Simulation summary

Ta8CoNi3 (space group P422) | EAM (force field) | cell volume V: 186.0 Å³ | number of formula units Z: 1 | volume per atom: 15.50 Å³
Ru (space group Fm-3m) | DFT (PBE) | volume of the unit cell: 55.28 Å³ | number of atoms in the cell: 4
AlGa2 (space group Fm-3m) | WC | unit cell volume (12 atoms): 235.4 Å³
Ti3Cd (space group P63/mmc) | DFT-LDA | cell volume V: 132.4 Å³ | number of atoms in the cell: 8
Ta2PdAuAl2 (space group C2/m) | DFT (PBEsol) | unit cell volume: 187.8 Å³ | number of formula units Z: 2
YIn2GaO6 (space group R3) | SevenNet-0 (machine-learned potential) | unit-cell volume (hexagonal axes, 30 atoms): 383.5 Å³
Rh5Ir2Pt (space group I4/mmm) | r2SCAN meta-GGA | volume of the conventional unit cell: 224.5 Å³ | number of formula units Z: 2
Ni3Ag2CuSn2 (space group Pmm2) | DFT (PBEsol) | unit cell volume (8 atoms): 115.8 Å³
HfZrTi2O8 (space group P422) | DFT (PBE) | unit cell volume: 128.0 Å³ | number of formula units Z: 1
Pb2AlGa3O8 (space group P1) | DFT-LDA | unit-cell volume: 200.0 Å³ | number of formula units Z: 1
Li3PS4 (space group R3c) | r2SCAN meta-GGA | conventional cell volume (hexagonal axes): 934.6 Å³ | number of atoms in the cell: 48 | volume per atom: 19.47 Å³
AgLa (space group Pm-3m) | HSE06 hybrid DFT | unit cell volume (Z = 1): 56.50 Å³
SrCaAg2P2 (space group Pnnm) | HSE06 hybrid DFT | volume of the conventional unit cell (12 atoms): 267.1 Å³ | volume per atom: 22.26 Å³
full-Heusler Mn2VSi | r2SCAN meta-GGA | unit cell volume (16 atoms): 178.4 Å³
Li2HgBr4 (space group Aem2) | r2SCAN+SOC | unit cell volume: 818.0 Å³ | number of formula units Z: 4
Nd3AlN (space group Pm-3m) | r2SCAN+rVV10 | volume of the unit cell (Z = 1): 123.4 Å³
Sn5SiO4(PO4)2 (space group Iba2) | r2SCAN+rVV10 | unit cell volume: 1284 Å³ | number of formula units Z: 4
SrCrO2 (space group P4/mmm) | optPBE-vdW | cell volume (Z = 1): 55.07 Å³
ZnBeSe2 (space group I-42d) | HSE06 hybrid DFT | unit cell volume (Z = 4): 317.8 Å³
BaGa2As2 (space group P2_1/c) | r2SCAN meta-GGA | volume of the unit cell: 519.6 Å³ | number of formula units Z: 4 | volume per atom: 25.98 Å³
LaPdSi3 (space group I4mm) | r2SCAN meta-GGA | cell volume (Z = 2): 183.8 Å³
Sr2Au7Ga2 (space group C2/m) | r2SCAN meta-GGA | unit cell volume: 481.8 Å³ | number of formula units Z: 2 | volume per atom: 21.90 Å³
NiTi7O16 (space group P-4m2) | r2SCAN meta-GGA | volume of the conventional unit cell: 269.8 Å³ | number of formula units Z: 1
PdCoGeSi (space group P4mm) | SevenNet-l3i5 (machine-learned potential) (remark: doubtful: it relaxed to a cell whose proportions differ from the given one's by over 8%) | volume of the conventional unit cell (Z = 1): 55.86 Å³